Calculated properties

DFT-r2SCAN gives MgCo6Ga6 in Immm an occupation n_3d per Co atom of 7.8, an occupied Co 3d band center relative to the Fermi level of -2.72 eV, an occupation n_4s per Ga atom of 1.2, an occupied Ga 4s band center relative to the Fermi level of -6.87 eV, an occupation n_4p per Ga atom of 2.5 and an occupied Ga 4p band center relative to the Fermi level of -4.02 eV.

r2SCAN+rVV10 predicts that C28H26N4S4 in P-1 has a me* at 14° from the (100) plane normal of 7.8 mₑ and an electron effective mass me* (12° off the b-axis) of 28 mₑ.

DFT-r2SCAN predicts that VFeRuGa in F-43m has a calculated band gap of 0.00 eV.

r2SCAN+U predicts that Fr3MoF6 in Fm-3m has a VB effective density of states at 300 K of 5.3e+21 per cm³ and a separation of the two highest valence bands in the VBM spin channel of 0.00 eV.

DFT-r2SCAN predicts that PdP3 in Im-3 has an elastic shear modulus of 59 GPa and a Young's modulus (Y) of 152 GPa.

DFT-HSE06 gives AgCuZnPbSe4 in I-4 a formation energy of -0.40 eV per atom.

r2SCAN with HSE06 band edges gives a C-on-N substitution in Ca3AlN3 in P2_1/c (atomic position 4e: 0.26, 0.62, 0.53) a ZPL energy for electron capture by the 0 charge state of 1.93 eV, a relaxation energy E_rel (electron capture, initial charge 0) of 0.56 eV, a mean phonon energy ħω for electron capture at q = 0 of 58 meV, a Huang–Rhys factor S (lower bound, electron capture, q = 0) of 9.7, a classical barrier for nonradiative electron capture in the 0 charge state of 0.85 eV and a luminescence band maximum for radiative capture of an electron by the defect with charge 0 of 1.37 eV.

r2SCAN+rVV10 gives Sr3Sb2O in Cmcm a density of states at the Fermi level of 0.15 per eV per atom.